DFT results

compound	space group	system	functional	remark	result
monoclinic Ag2In	Cm	-	r2SCAN meta-GGA	-	volume 19.1 Å^3/atom
CsRbCaBr4	I4mm	-	r²SCAN+rVV10 shifted to the HSE06 gap	-	refractive index extrapolated to infinite wavelength 1.67; clamped-ion dielectric permittivity ε(∞) 2.79; index of refraction n for 589 nm light 1.70; zero-frequency electronic birefringence Δn(0) 0.007; 589 nm birefringence 0.007; V-number 35
ZnIn3AsSe4	P1	holes	HSE06 + SOC	-	S (600 K, doping 1e+18 cm⁻³) 598 μV/K; S (600 K, doping 1e+19 cm⁻³) 401 μV/K; S (600 K, doping 1e+20 cm⁻³) 218 μV/K; S (600 K, doping 1e+21 cm⁻³) 85 μV/K
C12H14Cl2N2OS	P-1	-	r²SCAN+rVV10	-	absolute value of eQV_zz/h at the sulfur nucleus 34.3 MHz; position of the highest-frequency peak in the sulfur NQR spectrum 18.6 MHz
NiFe2(PO4)3	R-3c	-	r²SCAN+U	-	rms atomic displacement of nickel per Cartesian direction at 0 K 0.043 Å; rms atomic displacement of iron per Cartesian direction at 0 K 0.040 Å; rms atomic displacement of phosphorus per Cartesian direction at 0 K 0.040 Å; rms atomic displacement of oxygen per Cartesian direction at 0 K 0.061 Å
rhombohedral Mo2Ti3	R-3m	-	MACE-MPA-0 (machine-learned potential)	-	Voigt–Reuss–Hill shear modulus 50.79 GPa; polycrystalline Young's modulus (Hill) 136.7 GPa; c11 221.4 GPa; c12 112.8 GPa; c13 109.5 GPa; c33 222.4 GPa
tetragonal CoMoPt2	P4/mmm	-	OFR2	-	DOS near EF (about ±0.2 eV) 0.772 states/eV per atom; mean Fermi speed 3.961 10⁵ m/s; spin polarization around the Fermi energy -43.27 %; maximum spin magnetic moment on a single atom 1.998 Bohr magnetons
triclinic Cl4GaSb2Te2	P-1	Sb-121 Moessbauer spectrometry	r²SCAN+rVV10	-	site-averaged isomer shift δIS (rel. to InSb) -5.00 mm/s
tetragonal O5S2Tb2Ti2	I4/mmm	aluminum at the titanium position	r²SCAN with HSE06 band edges	4f levels left out	transition level ε(0/−1) measured from the VBM 0.01 eV; transition level ε(0/−1) measured down from the CBM 1.89 eV
orthorhombic As3Ca4	Pbam	selenium at the arsenic position, on the 8i (0.16, 0.18, 0.23) site	r²SCAN+rVV10 with HSE06 band edges	further charges may be stable	transition level ε(+1/0) measured from the VBM 0.84 eV; transition level ε(+1/0) measured down from the CBM 0.29 eV
tetragonal AsBeCs	P4/nmm	-	r2SCAN meta-GGA	-	crystal density 4.614 g/cm3; average nearest-neighbor distance 2.734 Å; unit-cell parameter a 4.071 Å; lattice parameter c 9.418 Å; shortest Be–X distance (X any atom) 2.388 Å
trigonal Al2Ge2S5	P-3m1	-	PET-OMat-S (machine-learned potential)	doubtful: it includes the strain energy of another functional's geometry	formation energy from the elements -0.62 eV atom⁻¹
monoclinic Pt3Si(10-1) on an orthorhombic ZnAs(010) substrate	-	-	r²SCAN+rVV10	this method failed a lab check: work of separation	interface separation energy 2.17 J/m2
orthorhombic LaMg10Pd2	Fmmm	-	r2SCAN meta-GGA	-	shear modulus of elasticity 24 GPa; Young's modulus (Y) 62 GPa
tetragonal Ni2Pd9Zn	P4/mmm	-	r2SCAN meta-GGA	-	E_coh per atom 4.06 eV atom⁻¹; crystal density 11.14 g/cm3
orthorhombic C6H14Cl4N4	Pnnm	-	r²SCAN+rVV10	-	rms vibrational amplitude of N in the a direction at 298 K 0.139 Å; r.m.s. amplitude of vibration of nitrogen parallel to the b axis at 298 K 0.139 Å; rms vibrational amplitude of nitrogen in the c direction at 298 K 0.119 Å; rms vibrational amplitude of Cl in the a direction at 298 K 0.184 Å; r.m.s. amplitude of vibration of chlorine parallel to the b axis at 298 K 0.145 Å; rms vibrational amplitude of chlorine in the c direction at 298 K 0.138 Å
monoclinic Mn8Nb3Ti	Cm	-	r2SCAN meta-GGA	-	elastic tensor component C44 87.0 GPa; elastic tensor component C55 86.6 GPa; elastic tensor component C66 96.5 GPa; elastic tensor component C15 3.9 GPa; elastic tensor component C25 2.6 GPa; elastic tensor component C35 -0.7 GPa
tetragonal LiNb8O10	I41/amd	-	r2SCAN meta-GGA	-	colour parameter L* 63; color coordinate a* 1; b* (CIELAB color) -6; C* 6
CuAu2V3O12	C2/c	-	r²SCAN+U	-	formation energy from the elements -1.44 eV atom⁻¹
beta′-Mg9Si5	-	-	r²SCAN + SOC	The undoped crystal's own electrons and holes change the coefficient by 10 μV/K or more up to 10¹⁹ per cm³ at 300 K, up to 10¹⁹ at 600 K and up to 10²⁰ at 900 K, and the second set's often at heavier doping and lower temperature too. Those values, of which some even have their sign reversed, hang on the gap, and on giving electrons and holes the same relaxation time. r2SCAN usually makes a gap too narrow. HSE06 gives these bands a gap of 0.17 eV	intrinsic carrier density at room temperature 2.5e+18 cm^-3; intrinsic carrier density at 600 K 1.5e+19 cm^-3; intrinsic carrier density at 900 K 4.2e+19 cm^-3
tetragonal HfN2Ta	P4/mmm	-	r2SCAN meta-GGA	-	volume 11.1 Å^3/atom
rhombohedral C2HfNb	R-3m	-	DFT (PBEsol)	-	incompressibility 286 GPa
orthorhombic Fe6Ga6Sc	Immm	-	r2SCAN meta-GGA	-	ωp 3.11 eV; square root of the mean-square Fermi velocity 3.60 ×10⁵ m/s; figure of merit ρ0λ 21.7 ×10⁻¹⁶ Ω m²; minimum plasma energy ħω_p 2.49 eV; largest principal plasma frequency 3.97 eV; product of resistivity and electron mean free path along the most favourable axis 15.9 ×10⁻¹⁶ Ω m²
hexagonal Bi2MoZr6	P-62m	-	r2SCAN meta-GGA	-	incompressibility 106 GPa
triclinic Al3Ca3N5	P-1	-	HSE06 hybrid DFT	-	computed band gap Eg 3.81 eV
hexagonal ErPtSn	P-62m	-	r2SCAN meta-GGA	-	5d-projected electron count per Er site in the occupied bands 2.1; centre of gravity of the occupied Er 5d states with respect to the Fermi energy -2.95 eV; 5d-projected electron count per Pt site in the occupied bands 9.0; centre of gravity of the occupied Pt 5d states with respect to the Fermi energy -3.82 eV; 5s-projected electron count per Sn site in the occupied bands 1.3; centre of gravity of the occupied Sn 5s states with respect to the Fermi energy -8.14 eV
P4/nmm PaAs2(101) on Pnnm InS(010)	-	-	r²SCAN+rVV10	-	shortest interatomic distance across the interface 2.56 Å; potential step due to the interface dipole -0.74 eV
amorphous Hf0.7Al0.3O1.08N0.51	-	-	r²SCAN+rVV10	a learned potential made the glass	harmonic heat capacity at 500 K 0.360 J/(g K); harmonic heat capacity at 600 K 0.374 J/(g K)
tetragonal CdGe2Tm2	P4/mbm	-	r2SCAN meta-GGA	-	mean imaginary part of the interband dielectric function from 800 to 2500 nm 20
Y4Ge5Si2	P2/m	-	r2SCAN meta-GGA	-	density of electronic states at εF 0.28 per eV per atom
monoclinic PZT 75/25	Pm	neutral titanium vacancy, at the Ti-rich extreme	r2SCAN meta-GGA	-	formation enthalpy 12.94 eV
cubic CaO6PRaSc	F-43m	-	DFT (PBEsol)	-	computed min. direct gap 3.598 eV